{"compound": "β-MnO2", "method": "r²SCAN+U", "shortest Mn–O distance [Å]": 1.88}
{"compound": "Y5NiPb3", "space_group": "P63/mcm", "method": "DFT (r2SCAN)", "shortest Y–Ni distance [Å]": 2.75, "shortest Y–Pb distance [Å]": 3.18}
{"compound": "orthorhombic CaSiZn3", "space_group": "Imma", "method": "DFT (r2SCAN)", "dNN(Zn–Zn) [Å]": 2.42, "shortest Zn–Si distance [Å]": 2.44, "shortest Ca–Si distance [Å]": 3.08}
{"compound": "orthorhombic BiRh3Te", "space_group": "Pmc2_1", "method": "DFT (r2SCAN)", "shortest Rh–Te distance [Å]": 2.51, "shortest Rh–Bi distance [Å]": 2.60}
{"compound": "cubic Li7Mg", "space_group": "Fm-3m", "method": "DFT (r2SCAN)", "dNN(Li–Li) [Å]": 3.08, "shortest Li–Mg distance [Å]": 3.08}
{"compound": "Pr2Pd3Ge5", "space_group": "Ibam", "method": "DFT (r2SCAN)", "shortest Pd–Ge distance [Å]": 2.45, "shortest Pr–Ge distance [Å]": 3.09}
{"compound": "tetragonal NNbO2Sr", "space_group": "I4cm", "method": "DFT (r2SCAN)", "shortest Nb–N distance [Å]": 1.82, "shortest Nb–O distance [Å]": 2.03, "shortest Sr–O distance [Å]": 2.54}
{"compound": "monoclinic CoSc3Sn3", "space_group": "C2/m", "method": "DFT (r2SCAN)", "shortest Co–Sn distance [Å]": 2.52, "shortest Sc–Sn distance [Å]": 2.87, "shortest Sc–Co distance [Å]": 2.88}
{"compound": "monoclinic Cl6CoIrTl", "space_group": "C2", "method": "r²SCAN+U+rVV10", "shortest Ir–Cl distance [Å]": 2.35, "shortest Co–Cl distance [Å]": 2.44, "shortest Tl–Cl distance [Å]": 3.14}
{"compound": "Cs2KMn3F12", "space_group": "C2/c", "method": "r²SCAN+U", "shortest Mn–F distance [Å]": 1.82, "shortest K–F distance [Å]": 2.64, "shortest Cs–F distance [Å]": 2.96}
{"compound": "tetragonal AgIn12Mg3", "space_group": "P4/mmm", "method": "DFT (r2SCAN)", "shortest Ag–In distance [Å]": 3.19, "dNN(In–In) [Å]": 3.19, "shortest Mg–In distance [Å]": 3.24}
{"compound": "HfCoCuAl", "space_group": "P-3m1", "method": "DFT (r2SCAN)", "shortest Cu–Al distance [Å]": 2.47, "shortest Co–Al distance [Å]": 2.50, "shortest Hf–Co distance [Å]": 2.61}